DFT results

Calculations on orthorhombic CsAlVF6 (space group Imma) with r2SCAN+U yield an effective density of valence states at 300 K of 5.1e+20 per cm³ and a distance to the next valence band of its spin of 0.16 eV.
With r2SCAN+rVV10, we obtain for orthorhombic Fr2CuMnS4 (space group Fddd) an effective density of valence states at 300 K of 1.2e+20 per cm³, a distance to the next valence band of its spin of 0.00 eV and a distance to the valence top of the other spin of 0.18 eV.
Calculations on Ba2MoF8 (space group C2/m) with r2SCAN+U yield an effective density of valence states at 300 K of 9e+20 per cm³, a distance to the next valence band of its spin of 0.30 eV and a distance to the valence top of the other spin of 1.84 eV.
With r2SCAN+U, we obtain for triclinic MgV2O2F6 (space group P1) an effective density of valence states at 300 K of 1.4e+21 per cm³, a distance to the next valence band of its spin of 0.12 eV and a distance to the valence top of the other spin of 2.12 eV.
Calculations on triclinic V6F13 (space group P-1) with r2SCAN+U yield an effective density of valence states at 300 K of 7.4e+20 per cm³, a distance to the next valence band of its spin of 0.00 eV and a distance to the valence top of the other spin of 0.24 eV.
Calculations on trigonal PbHgNpCl6 (space group P-31c) with r2SCAN+rVV10 yield an effective density of valence states at 300 K of 1.2e+20 per cm³, a distance to the next valence band of its spin of 0.00 eV and a distance to the valence top of the other spin of 0.05 eV.
Calculations on triclinic WSe6ICl6 (space group P-1) with r2SCAN+U+rVV10 yield an effective density of valence states at 300 K of 1.6e+20 per cm³, a distance to the next valence band of its spin of 0.14 eV and a distance to the valence top of the other spin of 0.06 eV.
Calculations on cubic AgInCr4Se8 (space group F-43m) with DFT (r2SCAN) yield an effective density of valence states at 300 K of 2.4e+20 per cm³, a distance to the next valence band of its spin of 0.00 eV and a distance to the valence top of the other spin of 0.03 eV.